{"compound": "MoScO4", "space_group": "Pbcn, No. 60", "method": "Boltzmann equation in r²SCAN+U", "share of the lattice thermal conductivity that is tunnelling between modes at 300 K by the Boltzmann equation in r2SCAN+U [%]": 9.62, "mean width of the phonons, as a share of their frequency, at 300 K by the Boltzmann equation in r2SCAN+U [%]": 2.22}
{"compound": "Mo3P", "space_group": "I-42m", "method": "DFT-r2SCAN", "plasma energy [eV]": 2.7, "root mean square Fermi speed [×10⁶ m/s]": 0.23, "coupling weighted logarithmic mean phonon energy [meV]": 19, "coupling weighted root mean square phonon energy [meV]": 22, "lambda times mean square phonon energy [meV²]": 470, "phonon energy below which half of lambda lies [meV]": 19}
{"compound": "Al5HfMg2", "space_group": "I4/mmm, No. 139", "method": "DFT-r2SCAN", "unscreened plasma energy of free electrons [eV]": 5.00, "least unscreened plasma energy over polarisations [eV]": 4.87, "lowest plasmon [eV]": 15.34, "plasmonic quality −ε1/ε2 at 633 nm": 0.17, "sunlight absorbed by an opaque piece [%]": 34, "daylight through a 10 nm film [%]": 12}
{"compound": "WNbTaSi6", "space_group": "P2, No. 3", "method": "DFT-r2SCAN", "lattice constant a [Å]": 4.714, "lattice constant b [Å]": 6.524, "lattice constant c [Å]": 4.748, "density [g/cm³]": 8.203, "mean distance to the nearest neighbour [Å]": 2.547, "β of the conventional cell [°]": 119.8}
{"compound": "CaNb2O21P6", "space_group": "C2/m, No. 12", "method": "DD-r²SCANH with spin-orbit coupling", "excess of the least direct gap over the band gap by DD-r2SCANH [eV]": 0.00}
{"compound": "Ca5YAg6", "space_group": "Cmmm", "method": "DFT-r2SCAN", "wavelength (dip in reflectance) [nm]": 670, "reflectance (dip in reflectance) [%]": 53}
{"compound": "Sc2AlMoO6", "space_group": "R3", "system": "at 300 K", "method": "r²SCAN+U", "frequency below which heat is carried in 100 nm grains (50%) [cm-1]": 113, "frequency below which heat is carried in 100 nm grains (90%) [cm-1]": 250}
{"compound": "layered double perovskite CdCs4Sb2Cl12", "system": "CB electrons", "method": "HSE06 with spin–orbit coupling", "Seebeck coefficient at 300 K (doping 1e+18 per cm³) [μV/K]": -505, "Seebeck coefficient at 300 K (doping 1e+19 per cm³) [μV/K]": -309, "Seebeck coefficient at 300 K (doping 1e+20 per cm³) [μV/K]": -132, "Seebeck coefficient at 300 K (doping 1e+21 per cm³) [μV/K]": -16}
{"compound": "Na2In", "space_group": "C2221", "method": "DFT-r2SCAN", "shear modulus [GPa]": 9.4, "Young's modulus [GPa]": 23.8, "Poisson ratio": 0.26, "density [g/cm³]": 3.04, "hydrostatic bulk modulus [GPa]": 16.4, "universal anisotropy index": 0.59}
{"compound": "La4N2Te2Se", "space_group": "C2/m, No. 12", "method": "r²SCAN with spin–orbit coupling", "remark": "The undoped crystal's own electrons and holes change the coefficient by 10 μV/K or more up to 10¹⁸ per cm³ at 900 K, and the second set's often at heavier doping and lower temperature too. Those values hang on the gap, and on giving electrons and holes the same relaxation time. r2SCAN usually makes a gap too narrow. HSE06 gives these bands a gap of 1.21 eV", "undoped conductivity over relaxation time (600 K) [×10¹⁸ per Ω m s]": 0.0012, "undoped conductivity over relaxation time (900 K) [×10¹⁸ per Ω m s]": 0.037}
{"compound": "Cr3KO5", "space_group": "C2/m, No. 12", "method": "r²SCAN+U", "electron mass (at 4° from a) [m_e]": 3.6, "electron mass (along b) [m_e]": 4.5, "electron mass (at 4° from the normal to the ab plane) [m_e]": 21}
{"compound": "TmPdAs", "space_group": "Pnma", "system": "holes", "method": "DFT-HSE06", "Seebeck coefficient at 300 K (doping 1e+18 per cm³) [μV/K]": 9, "Seebeck coefficient at 300 K (doping 1e+19 per cm³) [μV/K]": 76, "Seebeck coefficient at 300 K (doping 1e+20 per cm³) [μV/K]": 34}
{"compound": "Ru2ZnO6", "space_group": "P42/mnm, No. 136", "method": "DFT-r2SCAN", "elastic constant (C11) [GPa]": 239, "elastic constant (C12) [GPa]": 196, "elastic constant (C13) [GPa]": 161, "elastic constant (C33) [GPa]": 426, "elastic constant (C44) [GPa]": 90.2, "elastic constant (C66) [GPa]": 180}
{"compound": "PaCe2Tl2S6", "space_group": "C2/m, No. 12", "method": "DFT-HSE06", "theoretical band gap [eV]": 2.07}
{"compound": "C26H26N2S4", "space_group": "P1, No. 1", "method": "r²SCAN+rVV10", "hole mass (at 11° from a) [m_e]": 0.78, "hole mass (at 11° from the normal to the ac plane) [m_e]": 3.3}
{"compound": "Cu2YHoO4", "space_group": "P-3m1, No. 164", "method": "DFT-r2SCAN", "formation energy [eV per atom]": -2.61}